First-principles data

ZrCuSiP in P4/nmm, no. 129 / optB88-vdW (remark: doubtful: it includes the strain energy of another functional's geometry) / formation energy -0.70 eV per atom